Simulation summary

Fr2Te3 [Cmc2_1, No. 36]; DFT (PBEsol); K0 14 GPa
AgAu2Sb [Pmmm, No. 47]; DFT (r2SCAN); K0 98 GPa